DFT results

- rhombohedral Fe3In2S2 in R-3m, No. 166: DFT-r2SCAN real relative permittivity (n² − k²) at 633 nm 1.6, absorptive part ε2 of the complex permittivity for 633 nm light 12
- BaVI4 in P2/m: PBEsol+DMFT largest long-lived d-shell local moment in the paramagnetic state 3.018 μB, largest instantaneous d-shell moment m_inst 3.095 μB
- monoclinic Y2Cr2B3 in C2/m, No. 12: DFT-HSE06 (remark: doubtful: it includes the strain energy of another functional's geometry) formation energy per atom 0.14 eV per atom
- tetragonal BaCu3Si in P4/nmm, No. 129: DFT-r2SCAN unit-cell parameter a 6.213 angstrom, c 4.913 angstrom, crystallographic density Dx 6.234 g/cm³, mean nearest-neighbor separation 2.578 angstrom, mean nearest-neighbour (NN) distance of barium for a coordination number of 16 3.327 angstrom
- tetragonal RbNaPa2S5 in I4/mcm, No. 140: r2SCAN+rVV10 Rb-site Vzz -2.64 ×10²¹ V/m², ηQ(Rb) 0.00, modulus of the rubidium nuclear quadrupole coupling e²Qq/h 8.54 MHz, frequency of the uppermost Rb NQR line 4.27 MHz, Na-site Vzz -1.60 ×10²¹ V/m², ηQ(Na) 0.00
- rhombohedral WTeO6 in R-3, No. 148, absolute temperature 600 K: DFT-r2SCAN 50% thermal conductivity accumulation frequency at 100 nm grain size 105 1/cm, 90% thermal conductivity accumulation frequency at 100 nm grain size 207 1/cm
- monoclinic CoNiAlSi2 in Pm, No. 6: DFT-r2SCAN crystallographic density Dx 5.440 g/cm³, mean nearest-neighbor separation 2.265 angstrom, unit-cell parameter a 4.562 angstrom, unit-cell edge length b 7.877 angstrom, c 6.822 angstrom, ∠(a, c) of the conventional cell 90.02 degrees
- tetragonal Sb2OSe2 in P4/nmm, No. 129: HSE06+D3 mean atomic volume 20.9 Å3/atom
- Sc2PSe in R-3m: DFT-r2SCAN formation energy per atom -1.85 eV per atom
- tetragonal ScWO4Cl in P4/nmm, No. 129: DFT-r2SCAN mean atomic volume 17.9 Å3/atom
- orthorhombic NbPdPt in Cmcm, No. 63: DFT-r2SCAN absorption cross section per unit volume of a small sphere in water from 400 to 700 nm 10 μm²/μm³, absorption cross section per unit volume of a small sphere in water from 700 to 1350 nm 4.5 μm²/μm³
- non-crystalline TaO (atomic ratio Ta:O = 28.6:71.4), nitrogen interstitial defect (N_i), avg. over sites: DFT-HSE06 (remark: this method missed its lab check; a learned potential made the glass) Et − EV, vertical transition +1 → 0 4.30 eV, vertical transition level (+1 → 0), depth below the conduction band minimum 0.59 eV, Et − EV, vertical transition 0 → +1 0.63 eV, vertical transition level (0 → +1), depth below the conduction band minimum 4.26 eV, Et − EV, vertical transition 0 → -1 4.42 eV, vertical transition level (0 → -1), depth below the conduction band minimum 0.47 eV